Calculated properties

Q: What does GGA-PBEsol give for Co4Pt4Ni (No. 139)?
A: The cell volume (18 atoms) is 228.4 Å³.

Q: What does PW91 give for AuCdGe8 (No. 65)?
A: The unit cell volume (Z = 2) is 435.2 Å³.

Task: estimate the r²SCAN result for SrIn2RuO6 (No. 4).
Answer: unit cell volume (Z = 2) 247.4 Å³

Task: estimate the GGA-PBEsol result for Ga2NSb (P3m1).
Answer: volume of the unit cell 143.9 Å³ and number of formula units Z 2

Task: estimate the r²SCANh result for Na2Zn3(SeO3)4 (No. 15).
Answer: unit-cell volume 1188 Å³ and number of formula units Z 4

Task: estimate the HSE result for chalcopyrite AgGaSe2.
Answer: cell volume 401.3 Å³ and number of formula units Z 4

Q: What does r²SCAN+U+rVV10 give for Ge2Te3 (No. 12)?
A: The unit cell volume is 705.8 Å³ and the number of formula units Z is 4.

Task: estimate the r²SCAN+U+rVV10 result for Na2PbVCl6 (No. 146).
Answer: volume of the unit cell (hexagonal axes) 746.7 Å³ and number of atoms in the cell 30

Task: estimate the PBE+D3(BJ) result for Mg2CuHgO4 (No. 160).
Answer: unit cell volume (hexagonal axes, Z = 3) 253.8 Å³

Q: What does rVV10 give for YbIn2Sb2 (No. 164) (remark: doubtful: it relaxed to a cell whose proportions differ from the given one's by over 8%)?
A: The conventional cell volume (Z = 1) is 164.1 Å³.

Task: estimate the GGA-PBEsol result for Ti2SiN (No. 194).
Answer: cell volume 96.08 Å³ and number of formula units Z 2

Q: What does r²SCAN give for Ca4AgAu2 (No. 8)?
A: The volume of the unit cell (28 atoms) is 804.4 Å³ and the volume per atom is 28.73 Å³.

Q: What does GGA-PBEsol give for TaMoCo5Ni (P4/mmm)?
A: The conventional cell volume is 91.09 Å³ and the number of atoms in the cell is 8.

Q: What does MEAM (force field) give for Cr5Co (No. 65)?
A: The unit cell volume is 139.6 Å³, the number of formula units Z is 2 and the volume per atom is 11.64 Å³.

Task: estimate the PET-OMat-S+D3(BJ) (machine-learned potential) result for In6S2Se3Te4 (Cm).
Answer: cell volume (Z = 2) 882.4 Å³

Task: estimate the r²SCAN result for Mg4HgCd3Zn4As8 (I41).
Answer: cell volume 3709 Å³ and number of formula units Z 8